Computed values

r2SCAN run on Ba2PtInO6 [Fm-3m] finished: volume = 14.0 Å³ per atom
r2SCAN run on Ga7AgEu2 [P-4m2] finished: volume = 20.2 Å³ per atom
r2SCAN+U run on KMnW2O8 [C2/m] finished: volume = 16.6 Å³ per atom
HSE06 run on Ni2HfP2 [I4/mmm] finished: volume = 12.6 Å³ per atom
r2SCAN run on Bi2AlAu3 [Pm] finished: volume = 22.1 Å³ per atom
PET-OMAD-S (machine-learned potential) run on Cu4Mg2CaSr [P4/mmm], [100] axis strained uniaxially by +1% finished: volume = 19.2 Å³ per atom
r2SCAN+rVV10 run on KCs2HTe [P4/mmm] finished: volume = 36.9 Å³ per atom
r2SCAN+U run on Mn3BiO8 [P4332] finished: volume = 12.7 Å³ per atom
r2SCAN+U run on BiMn2PtO8 [Cmmm] finished: volume = 11.0 Å³ per atom
r2SCAN run on RhIr3Ta12 [Fm-3] finished: volume = 17.0 Å³ per atom
PBE0 run on ScOs2 [P63/mmc] finished: volume = 16.4 Å³ per atom
HSE06 run on Hf5Si [R32] finished: volume = 20.9 Å³ per atom